TASK gives Mg2CdZnTe4 (Cm) (+1.5% uniaxial strain along [010], other dimensions held) a calculated min. direct gap of 2.790 eV.
r²SCAN+rVV10 predicts that Tl5VO5 (P1) has a volume of 20.0 A^3/atom.
r²SCAN+rVV10 gives greenockite (cadmium monosulfide) a linear pressure coefficient of Eg of 38.0 meV/GPa, a calculated band-gap deformation potential dE_g/d ln V of -2.39 eV, a calculated hydrostatic deformation potential of the lowest direct gap (dE/d ln V) of -2.39 eV and a B of 63.0 GPa. Measurements on CdS (P63mc) find a pressure slope of the gap of 45 meV/GPa and a bulk modulus of 59 GPa.
r²SCAN+rVV10 gives RbS3 (P21/c) a S–S nearest-neighbor distance of 2.02 Å and a first-neighbor distance r(Rb–S) of 3.23 Å.